{"formula": "Ti2MnGa", "sg": "P4/mmm", "xc": "r2SCAN meta-GGA", "unit cell volume [Å³]": 56.84, "number of atoms in the cell": 4}
{"formula": "tetragonal PdCo2Ni", "sg": "No. 99", "xc": "AM05", "unit cell volume (4 atoms) [Å³]": 45.94}
{"formula": "triclinic Au4As4SeS3", "sg": "No. 1", "xc": "rev-vdW-DF2", "unit cell volume [Å³]": 269.5, "number of formula units Z": 1, "volume per atom [Å³]": 22.46}
{"formula": "tetragonal Nb2Ta3", "sg": "No. 139", "xc": "r2SCAN meta-GGA", "unit cell volume [Å³]": 180.2, "number of formula units Z": 2}
{"formula": "TiNbS3Se", "sg": "P3m1", "xc": "PBE+D3(BJ)", "unit cell volume [Å³]": 114.8, "number of atoms in the cell": 6}
{"formula": "Cs2Hg3Ge2Te8", "sg": "C2", "xc": "r2SCAN+rVV10", "unit cell volume (30 atoms) [Å³]": 1172}
{"formula": "rhombohedral Ca2NaN", "sg": "No. 166", "xc": "r2SCAN meta-GGA", "unit cell volume (hexagonal axes, 12 atoms) [Å³]": 324.6}
{"formula": "YbGa3", "sg": "P63/mmc", "xc": "r2SCAN meta-GGA", "unit cell volume (Z = 2) [Å³]": 151.5, "volume per atom [Å³]": 18.94}
{"formula": "β-Pt3Nb", "xc": "revTPSS", "unit cell volume [Å³]": 246.2, "number of atoms in the cell": 16}
{"formula": "orthorhombic AgMg2Br5", "sg": "No. 63", "xc": "DFT-LDA", "unit cell volume (32 atoms) [Å³]": 839.4}
{"formula": "cubic RbPbBr3", "sg": "Pm-3m", "xc": "r2SCAN meta-GGA", "unit cell volume [Å³]": 207.4, "number of atoms in the cell": 5}
{"formula": "monoclinic Bi2Ba2O7", "sg": "No. 12", "xc": "MACE-MPA-0 (machine-learned potential)", "unit cell volume [Å³]": 502.8, "number of formula units Z": 2}